First-principles data

Calculations on ZrHf3O8 in Amm2 with AM05 yield a volume of the conventional unit cell of 263.9 Å³ and a number of atoms in the cell of 24.
Calculations on BiEu2Na3S6 in C2/m with r²SCAN yield a volume of the unit cell (Z = 2) of 572.1 Å³.